{"formula": "Ga6Ba2O11", "sg": "Pnnm", "case": "Si_Ga, 8h site at (0.11, 0.29, 0.21), under the most favorable growth conditions for the defect", "xc": "r2SCAN with HSE06 band edges", "formation energy with Fermi level at valence band top (charge +1) [eV]": -3.04, "formation energy with Fermi level at valence band top (charge 0) [eV]": 1.47}
{"formula": "B4N2PAs", "sg": "P3m1", "xc": "DFT-r2SCAN", "lowest optical phonon at the zone centre (negative if imaginary) [cm⁻¹]": 155.4}